Calculated properties

| Compound | Symmetry | Method | Remark | Result |
|---|---|---|---|---|
| Au1 S2 Ti1 | R3̄m | r2SCAN | - | magnetic moment per formula unit 0.00 μB |
| Cd1 Fe6 Sb4 | P6̄m2 | PBE | another spin order may be lower | magnetic moment 13.28 μB/formula unit |
| B3 Ti1 W1 | Cmcm | r2SCAN | - | total magnetic moment 0.00 μB per formula unit |
| Al2 Co1 | P3̄m1 | LDA | - | total spin moment 0.40 μB per formula unit |
| LaMo2O6 | P21 | r2SCAN+U | - | total magnetic moment 0.00 μB/formula unit |
| N6 Zr5 | P6₃/mcm | r2SCAN | - | total spin moment 0.00 μB per formula unit |
| In2AlI7 | P1 | PBEsol | - | magnetic moment per formula unit 0.00 μB |
| Bi1 O3 Ti1 | Pm3̄m | PW91 | - | magnetic moment 0.00 μB/formula unit |